Calculated properties

Crystal; Symmetry; Theory; Remark; Result
Sn2S3Te; P3m1; TM; -; density of states within about 0.4 eV of the Fermi level 0.214 states/eV per atom
C5H9Cl5MoNO2; P21; HSE06 hybrid DFT; -; sizes of the largest moments within atomic spheres (Mo) 0.38 μB
CdCl6Li2Mg; R3; r2SCAN meta-GGA; -; "electron density of states mass 0.57 m_e; effective density of conduction states at 300 K 1.1e+19 per cm³; distance to the next conduction band 2.65 eV; hole mass 3.6 m_e; hole density of states mass 9.1 m_e; effective density of valence states at 300 K 6.9e+20 per cm³"
amorphous Te0.41Ge0.32Sb0.27; -; r²SCAN+rVV10; "a learned potential made the glass; this method failed its lab check; its conductivities tend to be low"; "Allen-Feldman thermal conductivity at 300 K 0.153 W/(m K); thermal diffusivity at 300 K 0.121 mm²/s"